{"formula": "TiTa3Cr8", "sg": "R3m", "xc": "r2SCAN", "E_hull [meV per atom]": 55, "cohesive energy E_c [eV atom⁻¹]": 4.65, "density of states at the Fermi energy [per eV per atom]": 0.64, "Sommerfeld constant without mass enhancement [mJ/(mol K²)]": 18.2, "ρ [g/cm3]": 10.29, "ΔE_f with SOC [eV atom⁻¹]": 0.049}
{"formula": "Ba4Ag2Ga", "sg": "R-3m", "xc": "r2SCAN", "E_hull [meV per atom]": 40, "cohesive energy E_c [eV atom⁻¹]": 2.65, "density of states at the Fermi energy [per eV per atom]": 0.65, "Sommerfeld constant without mass enhancement [mJ/(mol K²)]": 10.64, "ρ [g/cm3]": 5.09}
{"formula": "MnAuZn2", "sg": "I4/mmm", "xc": "r2SCAN", "E_hull [meV per atom]": 33, "cohesive energy E_c [eV atom⁻¹]": 2.59, "density of states at the Fermi energy [per eV per atom]": 0.28, "Sommerfeld constant without mass enhancement [mJ/(mol K²)]": 2.60, "ρ [g/cm3]": 10.64, "ΔE_f with SOC [eV atom⁻¹]": -0.209}
{"formula": "Ir₂AuZn₄", "sg": "Cmmm, no. 65", "xc": "r2SCAN", "E_hull [meV per atom]": 0.0, "cohesive energy E_c [eV atom⁻¹]": 3.64, "density of states at the Fermi energy [per eV per atom]": 0.26, "Sommerfeld constant without mass enhancement [mJ/(mol K²)]": 4.20, "ρ [g/cm3]": 13.04, "ΔE_f with SOC [eV atom⁻¹]": -0.267}
{"formula": "Mg₃Ni₉GeC₂", "sg": "P3̄m1, no. 164", "xc": "r2SCAN", "E_hull [meV per atom]": 81, "cohesive energy E_c [eV atom⁻¹]": 4.54, "density of states at the Fermi energy [per eV per atom]": 0.27, "Sommerfeld constant without mass enhancement [mJ/(mol K²)]": 9.6, "ρ [g/cm3]": 6.33}
{"formula": "LiHfAl₆", "sg": "P4/mmm, no. 123", "xc": "r2SCAN", "E_hull [meV per atom]": 13, "cohesive energy E_c [eV atom⁻¹]": 3.94, "density of states at the Fermi energy [per eV per atom]": 0.33, "Sommerfeld constant without mass enhancement [mJ/(mol K²)]": 6.24, "ρ [g/cm3]": 4.40, "ΔE_f with SOC [eV atom⁻¹]": -0.254}
{"formula": "Y3Zn", "sg": "Cmcm", "xc": "r2SCAN", "E_hull [meV per atom]": 31, "cohesive energy E_c [eV atom⁻¹]": 3.63, "density of states at the Fermi energy [per eV per atom]": 0.82, "Sommerfeld constant without mass enhancement [mJ/(mol K²)]": 7.76, "ρ [g/cm3]": 4.82}
{"formula": "HfZrZn₆", "sg": "P6̄m2, no. 187", "xc": "r2SCAN", "E_hull [meV per atom]": 8, "cohesive energy E_c [eV atom⁻¹]": 2.89, "density of states at the Fermi energy [per eV per atom]": 0.44, "Sommerfeld constant without mass enhancement [mJ/(mol K²)]": 8.32, "ρ [g/cm3]": 8.68, "ΔE_f with SOC [eV atom⁻¹]": -0.276}